We ran r2SCAN+rVV10 on monoclinic ThCu2Cs2Se4 (space group C2/m) and found that its Cu–Se nearest-neighbor distance is 2.46 Å, its Th–Se nearest-neighbor distance is 2.89 Å and its Cs–Se nearest-neighbor distance is 3.52 Å.

When hexagonal Al3ZnPd2Zr3 (space group P-62m) is calculated with DFT (r2SCAN), the Zn–Al nearest-neighbor distance is 2.62 Å, the Pd–Al nearest-neighbor distance is 2.70 Å and the Zr–Zn nearest-neighbor distance is 2.83 Å.

When monoclinic K3PO4·7H2O (space group P21) is calculated with DFT (r2SCAN), the H–O nearest-neighbor distance is 0.98 Å, the P–O nearest-neighbor distance is 1.54 Å and the K–O nearest-neighbor distance is 2.68 Å.

We ran DFT (r2SCAN) on tetragonal Co2MnHf (space group P4/mmm) and found that its Hf–Co nearest-neighbor distance is 2.62 Å and its Mn–Co nearest-neighbor distance is 2.62 Å.

We ran DFT (r2SCAN) on Na2CuRhCl6 (space group R3) and found that its Rh–Cl nearest-neighbor distance is 2.38 Å, its Cu–Cl nearest-neighbor distance is 2.45 Å and its Na–Cl nearest-neighbor distance is 2.74 Å.

When tetragonal SnInCa2N (space group P4/mmm) is calculated with DFT (r2SCAN), the In–N nearest-neighbor distance is 2.34 Å, the Ca–N nearest-neighbor distance is 2.41 Å and the Ca–Sn nearest-neighbor distance is 3.36 Å.

We ran DFT (r2SCAN) on FrLa(SeO4)2 (space group P-3) and found that its Se–O nearest-neighbor distance is 1.62 Å, its La–O nearest-neighbor distance is 2.40 Å and its Fr–O nearest-neighbor distance is 3.39 Å.

When monoclinic Al11RuSr (space group C2/m) is calculated with DFT (r2SCAN), the Ru–Al nearest-neighbor distance is 2.61 Å, the shortest Al–Al bond length is 2.62 Å and the Sr–Al nearest-neighbor distance is 3.28 Å.

When cubic UYF6 (space group Fm-3m) is calculated with r2SCAN+U, the Y–F nearest-neighbor distance is 2.18 Å and the U–F nearest-neighbor distance is 2.33 Å.

We ran r2SCAN+rVV10 on monoclinic Bi14Cd8Ba11 (space group C2/m) and found that its Cd–Bi nearest-neighbor distance is 2.87 Å, its shortest Bi–Bi bond length is 3.15 Å and its Ba–Bi nearest-neighbor distance is 3.45 Å.

When NbPd6Au2 (space group P42/mnm) is calculated with DFT (r2SCAN), the Nb–Pd nearest-neighbor distance is 2.74 Å and the Pd–Au nearest-neighbor distance is 2.75 Å.

We ran DFT (r2SCAN) on tetragonal SnInMg6 (space group P4/mmm) and found that its Mg–In nearest-neighbor distance is 3.15 Å, its shortest Mg–Mg bond length is 3.15 Å and its Mg–Sn nearest-neighbor distance is 3.15 Å.

We ran DFT (r2SCAN) on CsNaOsO4 (space group I-4) and found that its Os–O nearest-neighbor distance is 1.78 Å, its Na–O nearest-neighbor distance is 2.32 Å and its Cs–O nearest-neighbor distance is 3.18 Å.

When YPdScSe3 (space group Cmcm) is calculated with DFT (r2SCAN), the Pd–Se nearest-neighbor distance is 2.50 Å, the Sc–Se nearest-neighbor distance is 2.78 Å and the Y–Se nearest-neighbor distance is 2.87 Å.

We ran DFT (r2SCAN) on orthorhombic K2H5B (space group Imm2) and found that its B–H nearest-neighbor distance is 1.22 Å, its K–H nearest-neighbor distance is 2.64 Å and its shortest H–H bond length is 3.03 Å.

When triclinic AuCu2F6 (space group P-1) is calculated with DFT (r2SCAN), the Cu–F nearest-neighbor distance is 1.90 Å and the Au–F nearest-neighbor distance is 1.99 Å.

We ran DFT (r2SCAN) on tetragonal Zn2TbPN4 (space group I-42m) and found that its P–N nearest-neighbor distance is 1.65 Å, its Zn–N nearest-neighbor distance is 2.03 Å and its Tb–N nearest-neighbor distance is 2.40 Å.

When trigonal Rh2Ra3H12 (space group P-3m1) is calculated with DFT (r2SCAN), the Rh–H nearest-neighbor distance is 1.64 Å and the Ra–H nearest-neighbor distance is 2.83 Å.

We ran r2SCAN+rVV10 on cubic IrBaSb (space group P213) and found that its Ir–Sb nearest-neighbor distance is 2.54 Å and its Ba–Ir nearest-neighbor distance is 3.25 Å.

When orthorhombic Pt2K3O4 (space group Cmcm) is calculated with DFT (r2SCAN), the Pt–O nearest-neighbor distance is 2.00 Å and the K–O nearest-neighbor distance is 2.65 Å.

We ran r2SCAN+rVV10 on monoclinic AgSr6N (space group C2/m) and found that its Sr–N nearest-neighbor distance is 2.61 Å and its Sr–Ag nearest-neighbor distance is 3.19 Å.

When trigonal NpRbCsCl6 (space group P-31c) is calculated with r2SCAN+rVV10, the Np–Cl nearest-neighbor distance is 2.61 Å, the Rb–Cl nearest-neighbor distance is 3.27 Å and the Cs–Cl nearest-neighbor distance is 3.52 Å.

We ran r2SCAN+rVV10 on tetragonal Ba4RbSb3O (space group I4/mcm) and found that its Ba–O nearest-neighbor distance is 2.54 Å, its shortest Sb–Sb bond length is 2.88 Å, its Ba–Sb nearest-neighbor distance is 3.54 Å and its Rb–Sb nearest-neighbor distance is 3.61 Å.

When orthorhombic MnNbSi (space group Pnma) is calculated with DFT (r2SCAN), the Mn–Si nearest-neighbor distance is 2.37 Å and the Nb–Si nearest-neighbor distance is 2.62 Å.